La2CoGa (R3m, rhombohedral) was studied in DFT-LDA, where its volume of the unit cell (hexagonal axes, Z = 3) equals 280.8 Å³.

MnCo2Ni5 (Fmm2, orthorhombic) was studied in r²SCAN, where its volume of the unit cell (Z = 4) equals 350.4 Å³.

trilayer nickelate La438 was studied in r²SCAN, where its volume of the unit cell (Z = 2) equals 406.1 Å³.

Within GGA-PBEsol, Mo4InSe8 (F-43m, cubic) is found to have a volume of the unit cell (Z = 4) of 1080 Å³.

Within SevenNet-0+D3(BJ) (machine-learned potential), ordered In0.4Ga0.6P (Cm, monoclinic) is found to have a volume of the unit cell (20 atoms) of 441.9 Å³.

FePtNi4 (P2/m) was studied in r²SCAN, where its volume of the unit cell (6 atoms) equals 70.10 Å³.

Within DFT-LDA, arsenic (C2/m, monoclinic) is found to have a volume of the unit cell of 38.41 Å³ and a number of atoms in the cell of 2.

Within SevenNet-l3i5 (machine-learned potential), Pt3ZnPbSb (Amm2, orthorhombic) is found to have a volume of the unit cell of 495.4 Å³ and a number of atoms in the cell of 24.

Tl2Np3SnS8 (R3m, rhombohedral) was studied in r2SCAN+rVV10, where its volume of the unit cell (hexagonal axes) equals 1281 Å³ and its number of formula units Z equals 3.

Within MACE-MPA-0 (machine-learned potential), cesium hexafluoroosmate(V) (R-3m, rhombohedral) is found to have a volume of the unit cell (hexagonal axes, 24 atoms) of 499.0 Å³.

Sn4GeTe4Se (R3m) was studied in r2SCAN+rVV10, where its volume of the unit cell (hexagonal axes) equals 899.7 Å³, its number of formula units Z equals 3 and its volume per atom equals 29.99 Å³.

Li2TaNbO6 (C2, monoclinic) was studied in GGA-PBE, where its volume of the unit cell equals 250.8 Å³, its number of formula units Z equals 2 and its volume per atom equals 12.54 Å³.